r2SCAN meta-GGA run on Rb2IClF6 (#1) finished: energy above hull = 19 meV/atom, cohesive energy = 3.00 eV/atom, density = 3.59 g/cm³, formation energy with spin-orbit coupling = -2.055 eV/atom
r2SCAN+rVV10 run on AuPaBr6 (#2) finished: energy above hull = 16 meV/atom, cohesive energy = 3.63 eV/atom, density = 5.72 g/cm³, formation energy with spin-orbit coupling = -1.184 eV/atom
r2SCAN+rVV10 run on PdB2S4O16 (P-1) finished: energy above hull = 6 meV/atom, cohesive energy = 4.75 eV/atom, density = 3.03 g/cm³
r2SCAN+U run on CaFeP2O7 (#2) finished: energy above hull = 16 meV/atom, density = 3.31 g/cm³
r2SCAN meta-GGA run on SiAt4O12 (#2) finished: energy above hull = 100 meV/atom, density = 7.34 g/cm³, formation energy with spin-orbit coupling = -0.576 eV/atom
r2SCAN meta-GGA run on CaPtTeO6 (#163) finished: energy above hull = 0.0 meV/atom, cohesive energy = 4.58 eV/atom, density = 6.48 g/cm³, formation energy with spin-orbit coupling = -1.573 eV/atom
r2SCAN meta-GGA run on La(SeO4)F (#12) finished: energy above hull = 17 meV/atom, cohesive energy = 4.92 eV/atom, density = 4.18 g/cm³
r2SCAN+rVV10 run on BiHg4Se2Cl5 (#14) finished: energy above hull = 0.0 meV/atom, cohesive energy = 2.22 eV/atom, density = 6.47 g/cm³, formation energy with spin-orbit coupling = -0.728 eV/atom
r2SCAN+U+rVV10 run on Mn(HSO4)2·H2O (#14) finished: energy above hull = 0.0 meV/atom, density = 2.74 g/cm³
r2SCAN+rVV10 run on Rb4CuAgP2 (#12) finished: energy above hull = 1 meV/atom, cohesive energy = 2.62 eV/atom, density = 4.06 g/cm³
r2SCAN meta-GGA run on InHfF6 (#225) finished: energy above hull = 166 meV/atom, cohesive energy = 5.08 eV/atom, density = 4.23 g/cm³, formation energy with spin-orbit coupling = -3.318 eV/atom
r2SCAN+rVV10 run on C28H22CuN8O6 (#2) finished: energy above hull = 209 meV/atom, cohesive energy = 5.22 eV/atom, density = 1.74 g/cm³
r2SCAN meta-GGA run on BaSrSn (Pnma) finished: energy above hull = 73 meV/atom, cohesive energy = 3.08 eV/atom, density = 4.62 g/cm³, formation energy with spin-orbit coupling = -0.720 eV/atom
r2SCAN meta-GGA run on Na3Tl(NO3)4 (#155) finished: energy above hull = 17 meV/atom, cohesive energy = 3.81 eV/atom, density = 3.15 g/cm³, formation energy with spin-orbit coupling = -0.873 eV/atom
r2SCAN meta-GGA run on CsHgF4 (#15) finished: energy above hull = 13 meV/atom, cohesive energy = 2.69 eV/atom, density = 5.58 g/cm³, formation energy with spin-orbit coupling = -1.922 eV/atom
r2SCAN meta-GGA run on Cs7Mg6F19 (#12) finished: energy above hull = 0.0 meV/atom, cohesive energy = 4.46 eV/atom, density = 4.37 g/cm³
r2SCAN meta-GGA run on AcGeF7 (#11) finished: energy above hull = 0.0 meV/atom, cohesive energy = 5.03 eV/atom, density = 5.25 g/cm³, formation energy with spin-orbit coupling = -3.520 eV/atom
r2SCAN+U+rVV10 run on Ni(UO2)2(PO4)2·12H2O (#2) finished: energy above hull = 0.0 meV/atom, density = 3.25 g/cm³, formation energy with spin-orbit coupling = -1.642 eV/atom
r2SCAN meta-GGA run on KAu(N3)4 (#15) finished: energy above hull = 572 meV/atom, cohesive energy = 3.91 eV/atom, density = 3.12 g/cm³, formation energy with spin-orbit coupling = 0.491 eV/atom
r2SCAN meta-GGA run on BiCuHfS4 (Imma) finished: energy above hull = 23 meV/atom, cohesive energy = 4.44 eV/atom, density = 6.21 g/cm³, formation energy with spin-orbit coupling = -0.907 eV/atom
r2SCAN+rVV10 run on C10H16O4 (#4) finished: energy above hull = 163 meV/atom, cohesive energy = 4.54 eV/atom, density = 1.40 g/cm³
r2SCAN+rVV10 run on K2CaI2Cl2 (#139) finished: energy above hull = 19 meV/atom, cohesive energy = 3.52 eV/atom, density = 2.95 g/cm³, formation energy with spin-orbit coupling = -2.144 eV/atom
r2SCAN meta-GGA run on Al2Ge2O7 (#12) finished: energy above hull = 123 meV/atom, cohesive energy = 5.55 eV/atom, density = 4.40 g/cm³
r2SCAN meta-GGA run on IrPTe (P21/c) finished: energy above hull = 0.0 meV/atom, cohesive energy = 4.85 eV/atom, density = 10.05 g/cm³, formation energy with spin-orbit coupling = -0.574 eV/atom
r2SCAN+rVV10 run on indium(II) telluride (#12) finished: energy above hull = 6 meV/atom, cohesive energy = 3.01 eV/atom, density = 5.67 g/cm³, formation energy with spin-orbit coupling = -0.429 eV/atom [experimental value: InTe (I4/mcm): density = 6.29 g/cm³ (298 K), formation enthalpy = -17.2 kcal/mol, or -0.373 eV/atom (298 K)]
r2SCAN+rVV10 run on C26H36B10O8 (P-1) finished: energy above hull = 311 meV/atom, cohesive energy = 4.90 eV/atom, density = 1.41 g/cm³
r2SCAN+U run on K4PbPu3O12 (R-3) finished: energy above hull = 39 meV/atom, density = 6.67 g/cm³
r2SCAN meta-GGA run on BaErAgS3 (#12) (remark: 4f levels left out) finished: energy above hull = 11 meV/atom, density = 5.76 g/cm³
r2SCAN+rVV10 run on Tl4O3 (P21/m) finished: energy above hull = 0.0 meV/atom, cohesive energy = 3.33 eV/atom, density = 10.65 g/cm³, formation energy with spin-orbit coupling = -0.695 eV/atom
r2SCAN meta-GGA run on YScSi2O7 (#5) finished: energy above hull = 0.0 meV/atom, cohesive energy = 6.87 eV/atom, density = 3.75 g/cm³
r2SCAN meta-GGA run on Na2Dy2B2TeO10 (#14) (remark: 4f levels left out) finished: energy above hull = 0.0 meV/atom, density = 5.52 g/cm³, formation energy with spin-orbit coupling = -2.653 eV/atom
r2SCAN meta-GGA run on Ba5AgP (#11) finished: energy above hull = 43 meV/atom, cohesive energy = 2.83 eV/atom, density = 4.20 g/cm³